Calculated properties

Zn3PdGa2Al3 (P-62m) / PET-MAD-S 1.6 (machine-learned potential) / unit cell volume (Z = 1): 143.1 Å³ / volume per atom: 15.90 Å³
orthorhombic Hf2Ag (Fmmm) / SevenNet-l3i5 (machine-learned potential) / volume of the conventional unit cell: 249.6 Å³ / number of atoms in the cell: 12 / volume per atom: 20.80 Å³
CoC (P-3m1) / r²SCAN+rVV10 / volume of the unit cell: 460.3 Å³ / number of formula units Z: 24
trigonal Li2MgNi3H9 (P-3m1) / r2SCAN / volume of the unit cell (Z = 1): 102.6 Å³ / volume per atom: 6.841 Å³
monoclinic ordered Si0.5Ge0.2Sn0.3 (Cm) / PET-OMat-S (machine-learned potential) / cell volume V (20 atoms): 502.0 Å³
rhombohedral Zr4C2NO (R-3m) / PBEsol / unit cell volume (hexagonal axes): 295.1 Å³ / number of atoms in the cell: 24
M'-YTaO4 (P2/c) / PBEsol / unit cell volume: 145.3 Å³ / number of formula units Z: 2 / volume per atom: 12.11 Å³
tetragonal CdLa3Y2 (P4/mmm) / mBEEF / conventional cell volume: 202.8 Å³ / number of formula units Z: 1 / volume per atom: 33.80 Å³
tetragonal ZrSb2 (I4/mcm) / r2SCAN / unit cell volume: 293.6 Å³ / number of formula units Z: 4
orthorhombic BaZnF4 (Cmc21) / AM05 / volume of the unit cell: 362.3 Å³ / number of formula units Z: 4
orthorhombic LiMo2Al2B2 (Cmmm) / r2SCAN / conventional cell volume: 168.8 Å³ / number of formula units Z: 2 / volume per atom: 12.06 Å³
RuAl2 (I4/mmm) / PBEsol / volume of the conventional unit cell: 82.09 Å³ / number of formula units Z: 2 / volume per atom: 13.68 Å³
hexagonal Mo3SnS8 (P-6m2) / r²SCAN+D3(BJ) / cell volume: 227.3 Å³ / number of atoms in the cell: 12 / volume per atom: 18.94 Å³
wurtzite GaSb / r2SCAN / unit cell volume: 115.3 Å³ / number of atoms in the cell: 4 / volume per atom: 28.82 Å³
tetragonal PbZrO3 (P4mm) / PBEsol / volume of the unit cell: 72.11 Å³ / number of formula units Z: 1 / volume per atom: 14.42 Å³
hexagonal Pt3Al (P-6m2) / LDA / cell volume: 58.25 Å³ / number of formula units Z: 1
cubic BaZrSe3 (Pm-3m) / PET-MAD-S 1.6 (machine-learned potential) / conventional cell volume: 145.1 Å³ / number of atoms in the cell: 5
LuC8 (P6/mmm) / PBEsol / cell volume: 88.95 Å³ / number of formula units Z: 1
CuCd2InSe4 (Cm) / r²SCAN+D3(BJ)-ATM / unit-cell volume: 421.1 Å³ / number of formula units Z: 2 / volume per atom: 26.32 Å³
ScB12 (Fm-3m) / SCAN+rVV10 / unit cell volume: 402.6 Å³ / number of formula units Z: 4
rhombohedral Mg2Pb3S5 (R-3m) / PBEsol / unit cell volume (hexagonal axes, Z = 3): 670.3 Å³ / volume per atom: 22.34 Å³
6H-CdI2 (P3m1) / PBE+D3 / cell volume V: 325.5 Å³ / number of atoms in the cell: 9
trigonal InTe2 (P-3m1) / HISS / volume of the unit cell: 89.40 Å³ / number of atoms in the cell: 3
tetragonal SrBe2N2 (P4/mbm) / r2SCAN / cell volume V: 120.0 Å³ / number of atoms in the cell: 10
tetragonal LaSnPb2 (P4/mmm) / PBE / conventional cell volume (Z = 1): 119.6 Å³
monoclinic YHfNbO6 (Cc) / PBE / volume of the conventional unit cell (Z = 4): 438.1 Å³
white tin (Sn) / PBE / volume of the conventional unit cell (4 atoms): 113.5 Å³ / volume per atom: 28.39 Å³
CuAu-ordered In0.5Ga0.5P (P-4m2) / MACE-MPA-0 (machine-learned potential) / unit cell volume (4 atoms): 95.10 Å³
monoclinic ZrHfTi2N4 (C2/m) / PBE / unit cell volume: 172.0 Å³ / number of formula units Z: 2
RhPd3 (C2/m) / PET-OMat-S (machine-learned potential) / conventional cell volume: 119.7 Å³ / number of atoms in the cell: 8
tetragonal SrPdAgSb2 (P4/nmm) / r2SCAN / unit cell volume (10 atoms): 246.6 Å³
Ba2ZrRuO6 (P4/mmm) / SevenNet-l3i5 (machine-learned potential) / unit cell volume (10 atoms): 143.7 Å³